DFT results

Mg2Ir5GeB2 in P4/mbm, tetragonal was studied in r2SCAN, with faces that a learned potential relaxed and DFT didn't, where its formation energy of a 5 nm particle, from slabs that a learned potential relaxed and DFT didn't equals -0.307 eV per atom.
ZrSnTe in P4/nmm, tetragonal (face: (0 0 1)) was studied in r2SCAN, with faces that a learned potential relaxed and DFT didn't, where its formation energy of a 5 nm particle, from slabs that a learned potential relaxed and DFT didn't equals -0.601 eV per atom.